Simulation summary

orthorhombic MnP (Pnma) was studied in CHGNet 0.3.0 (machine-learned potential), where its unit cell volume (8 atoms) equals 95.18 Å³ and its volume per atom equals 11.90 Å³.

YSc2N3 (Immm) was studied in SevenNet-0 (machine-learned potential), where its unit cell volume equals 151.7 Å³, its number of atoms in the cell equals 12 and its volume per atom equals 12.65 Å³.

Within PBEsol, orthorhombic FeHf$_2$KO$_6$ (Amm2) is found to have a unit cell volume (Z = 2) of 271.3 Å³.

cubic AuCo$_3$ (Pm$\bar{3}$m) was studied in PET-OMat-S (machine-learned potential), where its unit cell volume (4 atoms) equals 50.64 Å³.

Within MACE-MPA-0+D3(BJ) (machine-learned potential), rhombohedral Al$_2$HfMgO$_6$ (R32) is found to have a unit cell volume (hexagonal axes, 30 atoms) of 283.0 Å³.

KGaSi (P-6m2) was studied in r2SCAN, where its unit cell volume (Z = 1) equals 81.10 Å³.

tetragonal AuBaGaSn$_2$ (I4mm) was studied in PBEsol, where its unit cell volume (10 atoms) equals 255.0 Å³ and its volume per atom equals 25.50 Å³.

monoclinic F$_8$Na$_2$PtRb (P2/m) was studied in r2SCAN, where its unit cell volume equals 190.4 Å³ and its number of atoms in the cell equals 12.

Within PBEsol, HfTi3Mn2 (P4/mmm) is found to have a unit cell volume of 88.62 Å³ and a number of formula units Z of 1.

MgZnGe4O10 (Amm2) was studied in PBE, where its unit cell volume equals 355.4 Å³ and its number of atoms in the cell equals 32.

Within LDA, tetragonal FeGa$_4$Sc$_2$Sn$_2$ (I4/mmm) is found to have a unit cell volume (18 atoms) of 321.1 Å³.

Within r²SCAN+rVV10, cubic Cs$_2$F$_6$Si (Fm$\bar{3}$m) is found to have a unit cell volume of 674.3 Å³, a number of formula units Z of 4 and a volume per atom of 18.73 Å³.

orthorhombic SiTi (Cmmm) was studied in PBE, where its unit cell volume (4 atoms) equals 58.61 Å³ and its volume per atom equals 14.65 Å³.

Within PBEsol, SiGe (P63/mmc) is found to have a unit cell volume of 71.22 Å³, a number of formula units Z of 2 and a volume per atom of 17.81 Å³.

monoclinic Cl$_4$O$_2$Rb$_2$U (C2/m) was studied in PBE, where its unit cell volume equals 539.1 Å³ and its number of atoms in the cell equals 18.

Within r2SCAN, NbVO5 (P4/nmm) is found to have a unit cell volume of 187.5 Å³ and a number of formula units Z of 2.

Within r2SCAN, monoclinic HgPb$_2$Se$_4$Sn (P2/m) is found to have a unit cell volume (Z = 1) of 219.1 Å³.

monoclinic AlHgInSe$_2$Te$_2$ (C2) was studied in SevenNet-l3i5 (machine-learned potential), where its unit cell volume equals 449.5 Å³, its number of atoms in the cell equals 14 and its volume per atom equals 32.11 Å³.

hexagonal Al$_3$Lu (P6$_3$/mmc) was studied in PET-MAD-S 1.6 (machine-learned potential), where its unit cell volume equals 147.3 Å³ and its number of atoms in the cell equals 8.

Within HSE06, tetragonal F$_6$NaTa (P4$_2$/mcm) is found to have a unit cell volume of 230.2 Å³ and a number of formula units Z of 2.

Within PET-OMat-S (machine-learned potential), trigonal AlIn$_5$P$_4$Sb$_2$ (P3m1) is found to have a unit cell volume (12 atoms) of 341.5 Å³.

triclinic Li$_6$Ni$_5$O$_{10}$ (P$\bar{1}$) was studied in r²SCAN+U, where its unit cell volume equals 186.1 Å³, its number of atoms in the cell equals 21 and its volume per atom equals 8.860 Å³.

Within r2SCAN, hexagonal CrV$_5$ (P6$_3$/mmc) is found to have a unit cell volume (12 atoms) of 159.6 Å³ and a volume per atom of 13.30 Å³.

Within SCAN, cubic HLi (Fm$\bar{3}$m) is found to have a unit cell volume (Z = 4) of 64.48 Å³ and a volume per atom of 8.060 Å³.